Calculated properties

Crystal, Space group, System, Method, Remark, "Minimum of the magnetic-ion character at the VBM and at the CBM (DMFT, 0 if gapless or if the gap is set by a wide band) [%]", Electronic heat capacity coefficient by DMFT [mJ/(mol K²)], measured
TiV, Pm-3m, "double counting: fixed, bands: pbesol, kelvin: 600", PBEsol+DMFT at 600 K with a fixed double counting, -, 0.00, 18.4, "V0.5Ti0.5 (alloy, bcc, Im-3m): Sommerfeld coefficient 10.8 mJ/(mol K²) (normal state)"
Co2Al3, I4/mmm, -, PBEsol+DMFT at 600 K with a fixed double counting, -, 0.00, 20.10, -
Dy4NiAl, F-43m, -, PBEsol+DMFT at 600 K with a fixed double counting, 4f levels left out, 0.00, 13.26, -
ZrNiP2, P4/nmm, -, PBEsol+DMFT at 600 K with a fixed double counting, -, 0.00, 2.52, -
NiVTe2, Pmna, "double counting: fixed, bands: pbesol, kelvin: 600", PBEsol+DMFT at 600 K with a fixed double counting, -, 0.00, 9.2, -
Ti4TaB6, Amm2, "double counting: fixed, bands: r2scan, kelvin: 600", r2SCAN+DMFT at 600 K with a fixed double counting, -, 0.00, 9.3, -
NiBeB, Pnma, "double counting: fixed, bands: pbesol, kelvin: 600", PBEsol+DMFT at 600 K with a fixed double counting, -, 0.00, 3, -
ScTi2N, Cmmm, -, r2SCAN+DMFT at 600 K with a fixed double counting, -, 0.00, 9.36, -
D022 TaAl3, -, -, PBEsol+DMFT at 600 K with a fixed double counting, -, 0.00, 1.868, -
Y2CrC2, Pnma, "double counting: fixed, bands: pbesol, kelvin: 600", PBEsol+DMFT at 600 K with a fixed double counting, -, 0.00, 11.0, -
Ca2NiSi3, Fmmm, -, PBEsol+DMFT at 600 K with a fixed double counting, -, 0.00, 6, -
Ti5Mn4, C2/m, "double counting: fixed, bands: pbesol, kelvin: 600", PBEsol+DMFT at 600 K with a fixed double counting, -, 0.00, 40.5, -
Ti3CBi, Cmcm, -, PBEsol+DMFT at 600 K with a fixed double counting, -, 0.00, 9.0, -
Ti2Si, I4/mcm, -, r2SCAN+DMFT at 600 K with a fixed double counting, -, 0.00, 3.39, -
Hf2VC3, Immm, -, PBEsol+DMFT at 600 K with a fixed double counting, -, 0.00, 6.36, -
ZrNiAl, P-62m, -, r2SCAN+DMFT at 600 K with a fixed double counting, -, 0.00, 2.61, -